First-principles data

When Co2InSnO6 (R3) is calculated with r2SCAN+U, the tin 5s occupation number per atom is 0.7, the VBM-referenced center of mass of the occupied Sn 5s partial DOS is -6.64 eV, the tin 5p occupation number per atom is 0.9, the VBM-referenced center of mass of the occupied Sn 5p partial DOS is -4.37 eV, the oxygen 2p occupation number per atom is 5.0 and the VBM-referenced center of mass of the occupied O 2p partial DOS is -3.00 eV.